[r²SCAN] monoclinic Hf3Cu2Ga4 [C2/m, #12]: mean Bader basin volume V_Bader of Hf = 15.0 Å³, mean Bader basin volume V_Bader of Cu = 15.2 Å³, mean Bader basin volume V_Bader of Ga = 17.8 Å³
[r2SCAN+U] triclinic Rb5Ti2F12 [P1, #1]: mean Bader basin volume V_Bader of Rb = 25.9 Å³, mean Bader basin volume V_Bader of Ti = 7.2 Å³, mean Bader basin volume V_Bader of F = 16.4 Å³
[r²SCAN] orthorhombic Ta2Zn3Al3 [Pmmm, #47]: mean Bader basin volume V_Bader of Ta = 19.8 Å³, mean Bader basin volume V_Bader of Zn = 15.4 Å³, mean Bader basin volume V_Bader of Al = 11.7 Å³
[r2SCAN+U] monoclinic CrOF [P21/m, #11]: mean Bader basin volume V_Bader of Cr = 8.0 Å³, mean Bader basin volume V_Bader of O = 12.4 Å³, mean Bader basin volume V_Bader of F = 14.7 Å³
[r²SCAN] monoclinic Cs2MgGeO4 [Pc, #7]: mean Bader basin volume V_Bader of Cs = 31.6 Å³, mean Bader basin volume V_Bader of Mg = 5.0 Å³, mean Bader basin volume V_Bader of Ge = 7.7 Å³, mean Bader basin volume V_Bader of O = 17.8 Å³
[r²SCAN] rock-salt PaC: mean Bader basin volume V_Bader of Pa = 18.7 Å³, mean Bader basin volume V_Bader of C = 14.2 Å³
[r²SCAN] hexagonal Mg5InSn3 [P63/mcm, #193]: mean Bader basin volume V_Bader of Mg = 7.8 Å³, mean Bader basin volume V_Bader of In = 30.7 Å³, mean Bader basin volume V_Bader of Sn = 46.5 Å³
[r2SCAN+rVV10] tetragonal Ba2SrSnN [P4/mmm, #123]: mean Bader basin volume V_Bader of Ba = 28.9 Å³, mean Bader basin volume V_Bader of Sr = 21.8 Å³, mean Bader basin volume V_Bader of Sn = 58.6 Å³, mean Bader basin volume V_Bader of N = 19.7 Å³
[r²SCAN] trigonal CsGaMo2O8 [P-3m1, #164]: mean Bader basin volume V_Bader of Cs = 35.3 Å³, mean Bader basin volume V_Bader of Ga = 6.7 Å³, mean Bader basin volume V_Bader of Mo = 11.6 Å³, mean Bader basin volume V_Bader of O = 17.8 Å³
[r2SCAN+rVV10] monoclinic Cs2Tb6N2Te7 [C2/m, #12]: mean Bader basin volume V_Bader of Cs = 39.8 Å³, mean Bader basin volume V_Bader of Tb = 17.7 Å³, mean Bader basin volume V_Bader of N = 16.1 Å³, mean Bader basin volume V_Bader of Te = 48.2 Å³
[r²SCAN] cubic La12MgCo6 [Im-3, #204]: mean Bader basin volume V_Bader of La = 29.6 Å³, mean Bader basin volume V_Bader of Mg = 38.9 Å³, mean Bader basin volume V_Bader of Co = 22.6 Å³
[r2SCAN+rVV10] trigonal KGaAl2I8 [P-3, #147]: mean Bader basin volume V_Bader of K = 28.9 Å³, mean Bader basin volume V_Bader of Ga = 24.1 Å³, mean Bader basin volume V_Bader of Al = 6.8 Å³, mean Bader basin volume V_Bader of I = 53.6 Å³
[r²SCAN] tetragonal Hf2RhIn [P4/mmm, #123]: mean Bader basin volume V_Bader of Hf = 15.8 Å³, mean Bader basin volume V_Bader of Rh = 21.0 Å³, mean Bader basin volume V_Bader of In = 24.8 Å³
[r²SCAN] URhGa [P-62m]: mean Bader basin volume V_Bader of U = 20.4 Å³, mean Bader basin volume V_Bader of Rh = 20.2 Å³, mean Bader basin volume V_Bader of Ga = 15.6 Å³
[r²SCAN] monoclinic PbAl2SiO6 [C2/c, #15]: mean Bader basin volume V_Bader of Pb = 22.4 Å³, mean Bader basin volume V_Bader of Al = 3.6 Å³, mean Bader basin volume V_Bader of Si = 2.7 Å³, mean Bader basin volume V_Bader of O = 17.4 Å³
[r²SCAN] VInSn4 [P4/mcc]: mean Bader basin volume V_Bader of V = 13.1 Å³, mean Bader basin volume V_Bader of In = 24.6 Å³, mean Bader basin volume V_Bader of Sn = 27.0 Å³
[r²SCAN] ζ-MnZn13: mean Bader basin volume V_Bader of Mn = 12.0 Å³, mean Bader basin volume V_Bader of Zn = 14.6 Å³
[r²SCAN] orthorhombic Hf2Co2Si [Cmmm, #65]: mean Bader basin volume V_Bader of Hf = 14.1 Å³, mean Bader basin volume V_Bader of Co = 15.1 Å³, mean Bader basin volume V_Bader of Si = 19.6 Å³
[r2SCAN+rVV10] orthorhombic Cs5Am2S4ICl8 [Immm, #71]: mean Bader basin volume V_Bader of Cs = 37.9 Å³, mean Bader basin volume V_Bader of Am = 18.2 Å³, mean Bader basin volume V_Bader of S = 28.0 Å³, mean Bader basin volume V_Bader of I = 60.7 Å³, mean Bader basin volume V_Bader of Cl = 33.1 Å³
[r2SCAN+rVV10] rhombohedral Sr2CuZn [R3m, #160]: mean Bader basin volume V_Bader of Sr = 35.0 Å³, mean Bader basin volume V_Bader of Cu = 28.4 Å³, mean Bader basin volume V_Bader of Zn = 30.1 Å³
[r2SCAN+rVV10] cubic PmPo [Fm-3m, #225]: mean Bader basin volume V_Bader of Pm = 22.7 Å³, mean Bader basin volume V_Bader of Po = 43.9 Å³
[r2SCAN+rVV10] trigonal InSeI [P3m1, #156]: mean Bader basin volume V_Bader of In = 17.7 Å³, mean Bader basin volume V_Bader of Se = 33.9 Å³, mean Bader basin volume V_Bader of I = 41.6 Å³
[r²SCAN] monoclinic Ba2UO5 [C2/c, #15]: mean Bader basin volume V_Bader of Ba = 25.1 Å³, mean Bader basin volume V_Bader of U = 14.6 Å³, mean Bader basin volume V_Bader of O = 16.3 Å³
[r²SCAN] Y3SbS2 [P-3m1]: mean Bader basin volume V_Bader of Y = 16.0 Å³, mean Bader basin volume V_Bader of Sb = 38.5 Å³, mean Bader basin volume V_Bader of S = 28.3 Å³